BaIrAl$_4$ (space group Pmma, #51); r2SCAN meta-GGA; electrons per atom (filled shells, Ba 5p) 5.9; band centre from the Fermi level (filled shells, Ba 5p) -13.49 eV; electrons per atom (filled shells, Ir 5d) 8.2; band centre from the Fermi level (filled shells, Ir 5d) -3.39 eV; electrons per atom (filled shells, Al 3p) 2.3; band centre from the Fermi level (filled shells, Al 3p) -3.17 eV
VCoNi6 (space group Amm2); r2SCAN meta-GGA; electrons per atom (filled shells, V 3d) 3.9; band centre from the Fermi level (filled shells, V 3d) -2.75 eV; electrons per atom (filled shells, Co 3d) 7.8; band centre from the Fermi level (filled shells, Co 3d) -2.74 eV; electrons per atom (filled shells, Ni 3d) 8.8; band centre from the Fermi level (filled shells, Ni 3d) -2.30 eV
Ca$_2$Ag$_3$Ga$_4$Al (space group P$\bar{4}$m2, #115); r2SCAN meta-GGA; electrons per atom (filled shells, Al 3p) 2.3; band centre from the Fermi level (filled shells, Al 3p) -3.49 eV
Ag14InSb (space group Amm2); r2SCAN meta-GGA; electrons per atom (filled shells, Sb 5s) 1.8; band centre from the Fermi level (filled shells, Sb 5s) -9.54 eV; electrons per atom (filled shells, Sb 5p) 3.7; band centre from the Fermi level (filled shells, Sb 5p) -3.97 eV
SrCa$_3$Se$_4$ (space group Cmmm, #65); r2SCAN+rVV10; electrons per atom (filled shells, Se 4p) 5.4; band centre from the valence band top (filled shells, Se 4p) -1.46 eV
Fr$_3$NpF$_7$ (space group Cm, #8); r2SCAN+U; electrons per atom (filled shells, Np 6d) 1.2; band centre from the valence band top (filled shells, Np 6d) -4.04 eV; electrons per atom (filled shells, Np 5f) 3.6; band centre from the valence band top (filled shells, Np 5f) -0.70 eV; electrons per atom (filled shells, F 2p) 5.6; band centre from the valence band top (filled shells, F 2p) -3.17 eV
Hf$_2$Rh$_3$Ga (space group P$\bar{3}$m1, #164); r2SCAN meta-GGA; electrons per atom (filled shells, Ga 4p) 2.3; band centre from the Fermi level (filled shells, Ga 4p) -3.93 eV
BiTi$_2$Se$_6$ (space group C2/m, #12); r2SCAN+rVV10; electrons per atom (filled shells, Ti 3d) 2.6; band centre from the Fermi level (filled shells, Ti 3d) -2.47 eV; electrons per atom (filled shells, Bi 6s) 1.9; band centre from the Fermi level (filled shells, Bi 6s) -10.47 eV; electrons per atom (filled shells, Bi 6p) 2.4; electrons per atom (filled shells, Se 4p) 4.5
CaNpRh$_5$P$_2$ (space group P4/mmm, #123); r2SCAN meta-GGA; electrons per atom (filled shells, P 3p) 3.6; band centre from the Fermi level (filled shells, P 3p) -5.04 eV
TlMn$_3$S$_6$ (space group P$\bar{3}$m1, #164); r2SCAN+rVV10; electrons per atom (filled shells, Tl 6s) 1.7; band centre from the Fermi level (filled shells, Tl 6s) -5.64 eV; electrons per atom (filled shells, Tl 6p) 1.2; electrons per atom (filled shells, Mn 3d) 5.2; band centre from the Fermi level (filled shells, Mn 3d) -3.94 eV; electrons per atom (filled shells, S 3p) 4.6
NaYSiS4 (space group P21); r2SCAN meta-GGA; electrons per atom (filled shells, Y 4d) 1.7; electrons per atom (filled shells, Si 3p) 2.2; electrons per atom (filled shells, S 3p) 4.8; band centre from the valence band top (filled shells, S 3p) -1.90 eV
K$_2$NaNpF$_6$ (space group P2$_1$/c, #14); r2SCAN+U; electrons per atom (filled shells, F 2p) 5.6; band centre from the valence band top (filled shells, F 2p) -5.67 eV
La3Ag2In2 (space group C2/m); r2SCAN meta-GGA; electrons per atom (filled shells, La 5d) 2.0; band centre from the Fermi level (filled shells, La 5d) -1.65 eV; electrons per atom (filled shells, La 4f) 0.1; band centre from the Fermi level (filled shells, La 4f) -1.14 eV; electrons per atom (filled shells, Ag 4d) 9.7; band centre from the Fermi level (filled shells, Ag 4d) -5.07 eV
La$_2$Pt$_8$Sn (space group Amm2, #38); r2SCAN meta-GGA; electrons per atom (filled shells, Sn 5s) 1.3; band centre from the Fermi level (filled shells, Sn 5s) -8.44 eV; electrons per atom (filled shells, Sn 5p) 2.7; band centre from the Fermi level (filled shells, Sn 5p) -3.78 eV
Sr$_2$Co$_2$GaC (space group Immm, #71); r2SCAN meta-GGA; electrons per atom (filled shells, Co 3d) 7.9; band centre from the Fermi level (filled shells, Co 3d) -1.94 eV; electrons per atom (filled shells, Ga 4s) 1.5; band centre from the Fermi level (filled shells, Ga 4s) -6.50 eV; electrons per atom (filled shells, Ga 4p) 2.8; band centre from the Fermi level (filled shells, Ga 4p) -2.08 eV
Ca$_2$RhCuN (space group P4/mmm, #123); r2SCAN meta-GGA; electrons per atom (filled shells, Rh 4d) 8.1; band centre from the Fermi level (filled shells, Rh 4d) -2.77 eV; electrons per atom (filled shells, Cu 3d) 9.9; band centre from the Fermi level (filled shells, Cu 3d) -2.50 eV; electrons per atom (filled shells, N 2p) 4.4; band centre from the Fermi level (filled shells, N 2p) -4.52 eV